{"formula": "V₂Ba₂O₇", "sg": "C2/m", "case": "electron carriers", "xc": "r²SCAN + spin-orbit coupling", "thermopower at 600 K for a doping level of 1e+18 cm⁻³ [uV/K]": -794, "thermopower at 600 K for a doping level of 1e+19 cm⁻³ [uV/K]": -595, "thermopower at 600 K for a doping level of 1e+20 cm⁻³ [uV/K]": -397, "thermopower at 600 K for a doping level of 1e+21 cm⁻³ [uV/K]": -201}
{"formula": "double perovskite TiZnLa₂O₆", "case": "holes", "xc": "HSE06 + spin-orbit coupling", "thermopower at 600 K for a doping level of 1e+18 cm⁻³ [uV/K]": 731, "thermopower at 600 K for a doping level of 1e+19 cm⁻³ [uV/K]": 533, "thermopower at 600 K for a doping level of 1e+20 cm⁻³ [uV/K]": 342, "thermopower at 600 K for a doping level of 1e+21 cm⁻³ [uV/K]": 177}
{"formula": "YAB (YAl₃B₄O₁₂)", "sg": "R32", "case": "holes", "xc": "HSE06 + spin-orbit coupling", "remark": "The holes are so heavy that they may hop rather than move in bands, which the calculation assumes", "thermopower at 600 K for a doping level of 1e+18 cm⁻³ [uV/K]": 926, "thermopower at 600 K for a doping level of 1e+19 cm⁻³ [uV/K]": 728, "thermopower at 600 K for a doping level of 1e+20 cm⁻³ [uV/K]": 530, "thermopower at 600 K for a doping level of 1e+21 cm⁻³ [uV/K]": 334}
{"formula": "Ba₄SbPO", "sg": "I4mm", "case": "holes", "xc": "HSE06 + spin-orbit coupling", "thermopower at 600 K for a doping level of 1e+18 cm⁻³ [uV/K]": 490, "thermopower at 600 K for a doping level of 1e+19 cm⁻³ [uV/K]": 296, "thermopower at 600 K for a doping level of 1e+20 cm⁻³ [uV/K]": 136, "thermopower at 600 K for a doping level of 1e+21 cm⁻³ [uV/K]": 66}
{"formula": "AsOF3", "sg": "P1", "case": "electrons", "xc": "r²SCAN + spin-orbit coupling", "thermopower at 600 K for a doping level of 1e+18 cm⁻³ [uV/K]": -551, "thermopower at 600 K for a doping level of 1e+19 cm⁻³ [uV/K]": -354, "thermopower at 600 K for a doping level of 1e+20 cm⁻³ [uV/K]": -170, "thermopower at 600 K for a doping level of 1e+21 cm⁻³ [uV/K]": -53}
{"formula": "BaAg2GeSeS3", "sg": "Cm", "case": "holes", "xc": "HSE06 + spin-orbit coupling", "thermopower at 600 K for a doping level of 1e+18 cm⁻³ [uV/K]": 500, "thermopower at 600 K for a doping level of 1e+19 cm⁻³ [uV/K]": 304, "thermopower at 600 K for a doping level of 1e+20 cm⁻³ [uV/K]": 131, "thermopower at 600 K for a doping level of 1e+21 cm⁻³ [uV/K]": 59}
{"formula": "Sn3SeS2", "sg": "P-3m1", "case": "electrons", "xc": "HSE06 + spin-orbit coupling", "thermopower at 600 K for a doping level of 1e+18 cm⁻³ [uV/K]": -43, "thermopower at 600 K for a doping level of 1e+19 cm⁻³ [uV/K]": -122, "thermopower at 600 K for a doping level of 1e+20 cm⁻³ [uV/K]": -140, "thermopower at 600 K for a doping level of 1e+21 cm⁻³ [uV/K]": -51}
{"formula": "skutterudite IrSb₃", "case": "holes", "xc": "r²SCAN + spin-orbit coupling", "remark": "The undoped crystal's own electrons and holes change the coefficient by 10 μV/K or more up to 10¹⁸ per cm³ at 600 K and up to 10¹⁸ at 900 K, and the second set's often at heavier doping and lower temperature too. Those values hang on the gap, and on giving electrons and holes the same relaxation time. HSE06 gives these bands a gap of 0.70 eV", "thermopower at 600 K for a doping level of 1e+18 cm⁻³ [uV/K]": 257, "thermopower at 600 K for a doping level of 1e+19 cm⁻³ [uV/K]": 117, "thermopower at 600 K for a doping level of 1e+20 cm⁻³ [uV/K]": 50}
{"formula": "CaB₂F₈", "sg": "C2/m", "case": "electron carriers", "xc": "HSE06 + spin-orbit coupling", "thermopower at 600 K for a doping level of 1e+18 cm⁻³ [uV/K]": -537, "thermopower at 600 K for a doping level of 1e+19 cm⁻³ [uV/K]": -340, "thermopower at 600 K for a doping level of 1e+20 cm⁻³ [uV/K]": -157, "thermopower at 600 K for a doping level of 1e+21 cm⁻³ [uV/K]": -43}
{"formula": "Bi₂Ba₃TeO₉", "sg": "P3̄c1", "case": "electron carriers", "xc": "HSE06 + spin-orbit coupling", "thermopower at 600 K for a doping level of 1e+18 cm⁻³ [uV/K]": -503, "thermopower at 600 K for a doping level of 1e+19 cm⁻³ [uV/K]": -307, "thermopower at 600 K for a doping level of 1e+20 cm⁻³ [uV/K]": -130, "thermopower at 600 K for a doping level of 1e+21 cm⁻³ [uV/K]": -42}
{"formula": "Ba2ZnTeO6", "sg": "R-3m", "case": "holes", "xc": "HSE06 + spin-orbit coupling", "thermopower at 600 K for a doping level of 1e+18 cm⁻³ [uV/K]": 782, "thermopower at 600 K for a doping level of 1e+19 cm⁻³ [uV/K]": 584, "thermopower at 600 K for a doping level of 1e+20 cm⁻³ [uV/K]": 385, "thermopower at 600 K for a doping level of 1e+21 cm⁻³ [uV/K]": 186}
{"formula": "NbZrO₄F", "sg": "P222₁", "case": "electron carriers", "xc": "r²SCAN + spin-orbit coupling", "thermopower at 600 K for a doping level of 1e+18 cm⁻³ [uV/K]": -733, "thermopower at 600 K for a doping level of 1e+19 cm⁻³ [uV/K]": -535, "thermopower at 600 K for a doping level of 1e+20 cm⁻³ [uV/K]": -337, "thermopower at 600 K for a doping level of 1e+21 cm⁻³ [uV/K]": -151}
{"formula": "Ni₃Ba₂O₈", "sg": "C2/m", "case": "electron carriers", "xc": "r²SCAN+U + spin-orbit coupling", "remark": "The undoped crystal's own electrons and holes change the coefficient by 10 μV/K or more up to 10¹⁸ per cm³ at 600 K and up to 10¹⁹ at 900 K, and the second set's often at heavier doping and lower temperature too. Those values hang on the gap, and on giving electrons and holes the same relaxation time. HSE06 gives these bands a gap of 2.23 eV", "thermopower at 600 K for a doping level of 1e+18 cm⁻³ [uV/K]": -782, "thermopower at 600 K for a doping level of 1e+19 cm⁻³ [uV/K]": -611, "thermopower at 600 K for a doping level of 1e+20 cm⁻³ [uV/K]": -413, "thermopower at 600 K for a doping level of 1e+21 cm⁻³ [uV/K]": -221}
{"formula": "InMg₂AgS₄", "sg": "I4̄2m", "case": "electron carriers", "xc": "HSE06 + spin-orbit coupling", "thermopower at 600 K for a doping level of 1e+18 cm⁻³ [uV/K]": -402, "thermopower at 600 K for a doping level of 1e+19 cm⁻³ [uV/K]": -212, "thermopower at 600 K for a doping level of 1e+20 cm⁻³ [uV/K]": -71}
{"formula": "HgAg₂SiSe₃S", "sg": "Cm", "case": "holes", "xc": "r²SCAN + spin-orbit coupling", "remark": "The undoped crystal's own electrons and holes change the coefficient by 10 μV/K or more up to 10¹⁸ per cm³ at 600 K and up to 10¹⁹ at 900 K, and the second set's often at heavier doping and lower temperature too. Those values, of which some even have their sign reversed, hang on the gap, and on giving electrons and holes the same relaxation time. r2SCAN usually makes a gap too narrow. HSE06 gives these bands a gap of 1.21 eV", "thermopower at 600 K for a doping level of 1e+18 cm⁻³ [uV/K]": 620, "thermopower at 600 K for a doping level of 1e+19 cm⁻³ [uV/K]": 442, "thermopower at 600 K for a doping level of 1e+20 cm⁻³ [uV/K]": 254, "thermopower at 600 K for a doping level of 1e+21 cm⁻³ [uV/K]": 105}
{"formula": "Ag2CdZn3Ga2S8", "sg": "P1", "case": "holes", "xc": "HSE06 + spin-orbit coupling", "thermopower at 600 K for a doping level of 1e+18 cm⁻³ [uV/K]": 673, "thermopower at 600 K for a doping level of 1e+19 cm⁻³ [uV/K]": 476, "thermopower at 600 K for a doping level of 1e+20 cm⁻³ [uV/K]": 285, "thermopower at 600 K for a doping level of 1e+21 cm⁻³ [uV/K]": 123}